Calculated properties

At the HSE level, Ag2ZnGeS4 [Pc, monoclinic] (carriers: electrons) shows a smallest vertical energy difference, up to 5 eV, between the electron band and the next band near the conduction band edge in HSE06 of 0.89 eV.
At the HSE level, GaAl2Si4As3 [R3m] shows a smallest vertical energy difference, up to 5 eV, between the electron band and the next band near the conduction band edge in HSE06 of 0.31 eV and a limited electron m*_DOS (HSE06) of 1.98 m_e.
At the HSE level, dibarium titanate (Ba2TiO4) [P21/c, monoclinic] (carriers: electrons) shows a smallest vertical energy difference, up to 5 eV, between the electron band and the next band near the conduction band edge in HSE06 of 0.17 eV.
According to HSE, Ac3UO7 [Cmcm, orthorhombic] (remark: without spin-orbit coupling) has a smallest vertical energy difference, up to 5 eV, between the electron band and the next band near the conduction band edge in HSE06 of 0.00 eV.
At the HSE level, CuIn2AsTe2 [I-4m2, tetragonal] shows a smallest vertical energy difference, up to 5 eV, between the electron band and the next band near the conduction band edge in HSE06 of 1.36 eV.